Computed values

## AuCuO2 (R-3m)
DFT (r2SCAN) results
conventional cell volume (hexagonal axes): 170.3 Å³
number of formula units Z: 3